Calculations on SmScP2 (space group R-3m) with r²SCAN yield a unit-cell volume (hexagonal axes) of 262.7 Å³ and a number of formula units Z of 3.
With GGA-PBEsol, we obtain for cubic double perovskite Ba2ScTaO6 a volume of the conventional unit cell of 549.5 Å³ and a number of atoms in the cell of 40.
Calculations on TaNi2Cu (space group P4/mmm) with EAM (force field) yield a unit-cell volume (Z = 1) of 51.56 Å³.
Calculations on palladium monotelluride (space group Fm-3m) with MS2 yield a cell volume of 166.1 Å³ and a number of atoms in the cell of 8.
With GGA-PBEsol, we obtain for CsCl-type MgAg a unit cell volume (2 atoms) of 35.32 Å³.
Calculations on CaZrTeO6 (space group P312) with BEEF-vdW yield a unit cell volume of 128.8 Å³ and a number of atoms in the cell of 9.
With r²SCAN, we obtain for Ti28Au12Si2C21 (space group P-1) a unit cell volume of 800.7 Å³ and a number of formula units Z of 1.
With HSE, we obtain for ZnCN2 (space group R-3m) a unit cell volume (hexagonal axes) of 129.1 Å³ and a number of formula units Z of 3.
With r2SCAN+rVV10, we obtain for TaNbMn2 (space group P4/mmm) a volume of the unit cell of 56.21 Å³ and a number of formula units Z of 1.
Calculations on hafnium mononitride (space group P63/mmc) with GGA-PBEsol yield a unit cell volume of 45.85 Å³ and a number of atoms in the cell of 4.
Calculations on CaPbCu4O6 (space group Pmm2) with GGA-PBEsol yield a unit-cell volume (Z = 1) of 155.8 Å³.
With r²SCAN, we obtain for disilver trioxide (space group Fdd2) a conventional cell volume of 500.4 Å³ and a number of formula units Z of 8.
Calculations on MgAl2SnO6 (space group R3) with SevenNet-l3i5 (machine-learned potential) yield a volume of the conventional unit cell (hexagonal axes, Z = 3) of 301.8 Å³ and a volume per atom of 10.06 Å³.
With r²SCAN, we obtain for Nb3VMoC5 (space group Cm) a cell volume V (Z = 2) of 213.2 Å³.
Calculations on ScZr2Rh2 (space group I4/mmm) with r²SCAN yield a unit-cell volume of 182.1 Å³ and a number of atoms in the cell of 10.
With HSE, we obtain for RbNa3TiS4 (space group P-43m) a unit-cell volume (Z = 1) of 295.7 Å³.
With r2SCAN+rVV10, we obtain for KLiPuBr5 (space group C2/c) a conventional cell volume of 1081 Å³ and a number of atoms in the cell of 32.
With r²SCAN, we obtain for V2Mn3 (space group Fmmm) a unit cell volume (Z = 4) of 228.5 Å³.
With r²SCAN, we obtain for GdCuOSe (space group P4/nmm) a cell volume of 133.6 Å³ and a number of formula units Z of 2.
With r²SCAN, we obtain for Mg3Zn16AlO(OH)20F19 (space group P1) a volume of the unit cell (80 atoms) of 706.4 Å³ and a volume per atom of 8.830 Å³.
Calculations on AgAu4Zn4 (space group I4/m) with r²SCAN yield a unit cell volume (18 atoms) of 290.7 Å³.
Calculations on Mo4Cr3WMn4Si4 (space group P-43m) with GGA-PBEsol yield a unit cell volume of 197.8 Å³ and a number of atoms in the cell of 16.
Calculations on ZrTi2NiSi4 (space group Pm) with PET-OMat-S (machine-learned potential) yield a unit cell volume (8 atoms) of 119.6 Å³ and a volume per atom of 14.96 Å³.
Calculations on Zr3Al2Si (space group Cmcm) with r²SCAN yield a cell volume V (Z = 4) of 461.0 Å³.
Calculations on LiIrNbO6 (space group P42nm) with r²SCAN yield a unit cell volume (18 atoms) of 199.3 Å³ and a volume per atom of 11.07 Å³.
Calculations on Ta4FeCo (space group I422) with EAM (force field) yield a unit-cell volume (Z = 2) of 188.7 Å³.
Calculations on Ta6WIr5 (space group Cmmm) with GGA-PBEsol yield a cell volume of 381.0 Å³, a number of atoms in the cell of 24 and a volume per atom of 15.88 Å³.
With GGA-PBEsol, we obtain for CrFe2Ir9 (space group P-3m1) a unit cell volume of 161.1 Å³ and a number of formula units Z of 1.
With LAK, we obtain for Sr21Zn41Si3P40 (space group P3) a cell volume of 2236 Å³, a number of atoms in the cell of 105 and a volume per atom of 21.30 Å³.
Calculations on Li4FeP2 (space group Immm) with r²SCAN yield a unit-cell volume of 317.7 Å³, a number of formula units Z of 2 and a volume per atom of 22.69 Å³.
With PET-OMat-S (machine-learned potential), we obtain for Pb3Hf3Al2C2 (space group P-4m2) a volume of the conventional unit cell of 227.4 Å³, a number of formula units Z of 1 and a volume per atom of 22.74 Å³.
With GGA-PBEsol, we obtain for Al6PSb5 (space group Pmmm) a unit cell volume (12 atoms) of 247.9 Å³.